Calculated properties

r²SCAN run on WFe14Si [Cmmm] finished: magnitude of the spin contribution to the tungsten magnetic moment in the presence of SOC = 0.53 μB, total spin magnetic moment with spin-orbit coupling = 34.37 μB per formula unit
r²SCAN run on PaRb₂F₆ [No. 136] finished: magnitude of the spin contribution to the protactinium magnetic moment in the presence of SOC = 0.74 μB, total spin magnetic moment with spin-orbit coupling = 0.95 μB per formula unit
r²SCAN run on IrMnSi [No. 62] finished: magnitude of the spin contribution to the manganese magnetic moment in the presence of SOC = 3.83 μB
r²SCAN run on Co₃HfSc₂ [No. 164] finished: magnitude of the spin contribution to the scandium magnetic moment in the presence of SOC = 0.31 μB, magnitude of the spin contribution to the hafnium magnetic moment in the presence of SOC = 0.28 μB, magnitude of the spin contribution to the cobalt magnetic moment in the presence of SOC = 1.19 μB, total spin magnetic moment with spin-orbit coupling = 1.43 μB per formula unit
r²SCAN run on HgLi₂Rb₃F₉ [No. 164] finished: magnitude of the spin contribution to the mercury magnetic moment in the presence of SOC = 0.55 μB
r²SCAN+rVV10 run on Ta₂CrHg₂Se₆ [No. 12] finished: magnitude of the spin contribution to the chromium magnetic moment in the presence of SOC = 2.64 μB, magnitude of the spin contribution to the tantalum magnetic moment in the presence of SOC = 0.22 μB, total spin magnetic moment with spin-orbit coupling = 2.02 μB per formula unit
r²SCAN+U run on WYSr₂O₆ [No. 14] finished: magnitude of the spin contribution to the tungsten magnetic moment in the presence of SOC = 0.43 μB, total spin magnetic moment with spin-orbit coupling = 0.97 μB per formula unit
r²SCAN run on CoIr [Pmmn] finished: magnitude of the spin contribution to the cobalt magnetic moment in the presence of SOC = 2.05 μB, magnitude of the spin contribution to the iridium magnetic moment in the presence of SOC = 0.34 μB, total spin magnetic moment with spin-orbit coupling = 2.24 μB per formula unit
r²SCAN+rVV10 run on AmAuCsSe₃ [No. 63] finished: magnitude of the spin contribution to the gold magnetic moment in the presence of SOC = 0.16 μB, magnitude of the spin contribution to the americium magnetic moment in the presence of SOC = 5.55 μB, magnitude of the spin contribution to the selenium magnetic moment in the presence of SOC = 0.18 μB
r²SCAN run on NpHfN2Te [P21/m] finished: magnitude of the spin contribution to the neptunium magnetic moment in the presence of SOC = 2.38 μB